Calculated properties

SCAN+rVV10 gives cubic CaRuO$_3$ a unit-cell volume of 58.54 Å³ and a number of atoms in the cell of 5.

DFT-r2SCAN predicts that BaZn2Ga (Amm2) has a cell volume (16 atoms) of 381.3 Å³.

DFT-r2SCAN predicts that Cd$_2$SeTe (No. 122) has a volume of the unit cell of 510.4 Å³, a number of atoms in the cell of 16 and a volume per atom of 31.90 Å³.

r2SCAN+rVV10 predicts that CuHg2InSe4 (Cm) has a volume of the conventional unit cell (16 atoms) of 423.0 Å³.

DFT-r2SCAN gives Ir2ZnGa (Fm-3m) a volume of the conventional unit cell of 217.8 Å³ and a number of atoms in the cell of 16.

PET-OMat-S (machine-learned potential) predicts that CuAu$_2$In$_2$ (No. 164) has a cell volume of 102.3 Å³ and a number of atoms in the cell of 5.

DFT-PBE predicts that Cu$_3$Ag$_3$Sn$_2$ (No. 99) has a cell volume (8 atoms) of 139.2 Å³.

DFT (LDA) predicts that NiCu$_3$ (No. 12) has a volume of the conventional unit cell of 84.94 Å³, a number of atoms in the cell of 8 and a volume per atom of 10.62 Å³.

r2SCAN+rVV10 gives KMg4BiSb2 (R-3m) a cell volume V (hexagonal axes) of 735.4 Å³ and a number of formula units Z of 3.

DFT-HSE06 predicts that MgNb$_2$Si$_2$ (No. 127) has a unit cell volume of 158.9 Å³ and a number of atoms in the cell of 10.

SevenNet-l3i5 (machine-learned potential) predicts that TaMo$_4$ (No. 69) has a unit cell volume (Z = 4) of 326.0 Å³.

PET-OMat-S (machine-learned potential) gives SnGeSi$_8$C$_{10}$ (No. 21) a volume of the unit cell of 446.2 Å³ and a number of formula units Z of 2.

DFT-r2SCAN predicts that TbAgAl$_2$ (No. 63) has a conventional cell volume (16 atoms) of 315.7 Å³ and a volume per atom of 19.73 Å³.

r2SCAN+rVV10 gives TeSe (No. 225) a unit cell volume of 213.6 Å³ and a number of atoms in the cell of 8.

DFT-r2SCAN predicts that V$_{17}$S$_{32}$ (No. 12) has a cell volume V (98 atoms) of 1764 Å³.

DFT-PBE predicts that NiFe (No. 99) has a unit cell volume (8 atoms) of 90.45 Å³.

RPBE gives half-Heusler TiCoSb (F-43m) a unit cell volume of 209.3 Å³ and a number of atoms in the cell of 12.

PET-OMATPES (a learned potential that was trained on r2SCAN), at its own relaxed structure and not DFT's predicts that orthorhombic Ag2SO4 (Fddd) has a unit cell volume (56 atoms) of 764.4 Å³.

DFT-r2SCAN gives Ni$_4$SiGe$_3$ (No. 6) a unit cell volume of 103.6 Å³, a number of formula units Z of 1 and a volume per atom of 12.95 Å³.

PBEsol+D3 predicts that CdPbF6 (R-3) has a cell volume V (hexagonal axes, 24 atoms) of 353.0 Å³ and a volume per atom of 14.71 Å³.

DFT-PBEsol predicts that Sc$_3$GaB$_5$Al$_3$N$_{12}$ (No. 157) has a conventional cell volume of 225.0 Å³ and a number of formula units Z of 1.

DFT-PBEsol gives BeZnSi2Sb3P (P1) a volume of the unit cell (8 atoms) of 186.2 Å³.

DFT-HSE06 predicts that NaLaCd$_2$O$_4$ (No. 10) has a unit cell volume of 113.5 Å³ and a number of formula units Z of 1.

optB88-vdW predicts that W3ZrS4Se4 (P-6m2) has a volume of the conventional unit cell (Z = 1) of 249.8 Å³.

rev-vdW-DF2 gives KBiO$_2$ (No. 166) a volume of the conventional unit cell (hexagonal axes, 12 atoms) of 210.0 Å³ and a volume per atom of 17.50 Å³.

DFT-HSE06 predicts that Ag$_2$HgSiSe$_4$ (No. 121) has a unit cell volume of 416.5 Å³ and a number of formula units Z of 2.

r2SCAN+rVV10 gives GaBP$_2$ (No. 39) a unit cell volume of 315.4 Å³ and a number of formula units Z of 4.

PET-OMat-S (machine-learned potential) gives La2Ni2Pd2Zn3Ge3 (P-3m1) a cell volume of 214.6 Å³ and a number of formula units Z of 1.

DFT-PBE gives HgSnSeTe (No. 160) a unit cell volume (hexagonal axes) of 342.5 Å³ and a number of formula units Z of 3.

BEEF-vdW predicts that Nd3Te4 (I-43d) has a unit-cell volume of 884.5 Å³, a number of atoms in the cell of 28 and a volume per atom of 31.59 Å³.

DFT-r2SCAN gives Hf2Ti3ZnB8 (R-3m) a conventional cell volume (hexagonal axes, 42 atoms) of 430.5 Å³.

PET-OMat-S (machine-learned potential) gives TiAl (No. 187) a unit cell volume (2 atoms) of 33.24 Å³.